vdW-DF3-opt2 gives AuSr (R-3m) a unit cell volume (hexagonal axes, 12 atoms) of 417.8 Å³. PET-OMAD-S (machine-learned potential) predicts that VWTaC3 (R3) has a unit cell volume (hexagonal axes) of 184.2 Å³ and a number of atoms in the cell of 18. DFT (r2SCAN) predicts that Tc4CeP2 (Cmmm) has a unit cell volume of 222.3 Å³, a number of atoms in the cell of 14 and a volume per atom of 15.88 Å³. DFT-PBEsol predicts that Cu2MgCaP2 (P-3m1) has a unit cell volume of 97.85 Å³, a number of atoms in the cell of 6 and a volume per atom of 16.31 Å³. AM05 predicts that Ga2Zr3Sc (P-4m2) has a unit cell volume of 119.9 Å³, a number of atoms in the cell of 6 and a volume per atom of 19.98 Å³. DFT-PBE gives CrNaCs2Br6 (Fm-3m) a unit cell volume (40 atoms) of 1349 Å³. DFT (r2SCAN) gives Al3Fe2 (I4/mmm) a unit cell volume (10 atoms) of 124.2 Å³. DFT-PBEsol predicts that Fe4N (tetrairon nitride) (Pm-3m) has a unit cell volume of 50.21 Å³ and a number of atoms in the cell of 5. hybrid DFT (HSE06) gives TaNb3AsBi3 (Pmm2) a unit cell volume (8 atoms) of 169.8 Å³. DFT-PBEsol gives Si3Ge2Sn (P3m1) a unit cell volume (Z = 1) of 138.8 Å³ and a volume per atom of 23.14 Å³. DFT (r2SCAN) gives Co3YB2 (P6/mmm) a unit cell volume of 64.50 Å³ and a number of formula units Z of 1. PET-OMat-S (machine-learned potential) gives Al2GaHf (I4/mmm) a unit cell volume (Z = 2) of 138.7 Å³. DFT (r2SCAN) gives ZnScGaSe2STe (P1) a unit cell volume (Z = 1) of 191.9 Å³ and a volume per atom of 27.42 Å³. DFT-PBEsol gives MgAu2Zn5 (C2/m) a unit cell volume of 255.0 Å³ and a number of formula units Z of 2. r2SCAN+rVV10 gives In2Cs3H4 (C2/c) a unit cell volume (Z = 4) of 1087 Å³ and a volume per atom of 30.20 Å³. PET-OMat-S (machine-learned potential) predicts that W2TiHfSi4 (Pm) has a unit cell volume of 121.1 Å³ and a number of formula units Z of 1.